First-principles data

## ZrNi2Ge in P63/mmc, +0.8% biaxial strain in the (0001) plane
SevenNet-0 (machine-learned potential) results
strain energy: 1.363 meV per atom
mean biaxial stress (tension positive): 1.841 GPa

## La4PtPTe2 in P2/m, No. 10
r2SCAN+rVV10 results
elastic stiffness C44: 39.7 GPa
elastic stiffness C55: 31.7 GPa
elastic stiffness C66: 24.1 GPa
elastic stiffness C15: -0.6 GPa
elastic stiffness C25: 9.6 GPa
elastic stiffness C35: 5.2 GPa

## NaAuI6 in P-1, No. 2
GGA-PBEsol results
calculated lowest direct bandgap: 0.916 eV

## Ra2SeF2 in I4/mmm
HSE results
atomic volume: 26.6 A^3/atom

## Na3TaS4 in I-42m
HSE results
calculated largest Eg near the Fermi energy: 3.765 eV
calculated ε(lowest unoccupied) − ε(highest occupied): 3.765 eV

## Cs3PtO2 in Pnnm, No. 58
r2SCAN+rVV10 results
dE_g/dP: -17.8 meV/GPa
calculated volumetric deformation potential of the energy gap: 0.47 eV
calculated volume deformation potential of the minimum direct band gap: 0.29 eV
log-log slope of magnetic moment versus volume: 0.17
inverse volume compressibility: 26.3 GPa

## PdPtZn in Pm, No. 6
r²SCAN results
optical absorption per unit volume of a small spherical particle in water between 400 and 700 nm: 19 μm²/μm³
optical absorption per unit volume of a small spherical particle in water between 700 and 1350 nm: 4.3 μm²/μm³

## Y2MgZrO6 in P21/c, electrons
HSE06 with spin–orbit coupling results
Seebeck coefficient (1e+18 cm⁻³ doping, 900 K): -705 μV K⁻¹
Seebeck coefficient (1e+19 cm⁻³ doping, 900 K): -507 μV K⁻¹
Seebeck coefficient (1e+20 cm⁻³ doping, 900 K): -312 μV K⁻¹
Seebeck coefficient (1e+21 cm⁻³ doping, 900 K): -143 μV K⁻¹

## hexagonal barium iodide
r2SCAN and r2SCAN+rVV10 results
largest linear electro-optic coefficient: 0.82 pm/V
(n³r)_max: 7.03 pm/V
maximum electro-optic figure of merit n³r/ε (ε along the field): 0.69 pm/V

## TaPd4Cu5 in P-1
r²SCAN results
atomic volume: 13.5 A^3/atom

## fcc Cu(111) grown on rhombohedral LiNbO3(11-20)
r2SCAN+rVV10 results
remark: this method failed a lab check: work of separation
work of separation: 0.926 J m-2

## Li14P2O3N6 in P-3, No. 147, electrons
HSE06 with spin–orbit coupling results
Seebeck coefficient (1e+18 cm⁻³ doping, 300 K): -481 μV K⁻¹
Seebeck coefficient (1e+19 cm⁻³ doping, 300 K): -293 μV K⁻¹
Seebeck coefficient (1e+20 cm⁻³ doping, 300 K): -159 μV K⁻¹
Seebeck coefficient (1e+21 cm⁻³ doping, 300 K): -62 μV K⁻¹

## sodium hexafluoroplatinate (Na2PtF6) in P321, No. 150
r²SCAN results
average Bader charge of Na: 0.91 e
average Bader charge of Pt: 2.03 e
average Bader charge of F: -0.64 e

## CaTa2Al4 in I4/mmm
r²SCAN results
interband contribution to ε2 at 3 eV: 14
interband contribution to ε2 at 5 eV: 12

## Ruddlesden-Popper Sr3Fe2O6, shear strain of +4.5% between the [001] and [110] directions
WC results
remark: not the ground state
magnetization M: 0.80 μB per atom

## Zr2NbTe4 in C2/m, No. 12
r2SCAN+rVV10 results
nearest-neighbour Nb–Te distance: 2.82 Å
nearest-neighbour Zr–Te distance: 2.87 Å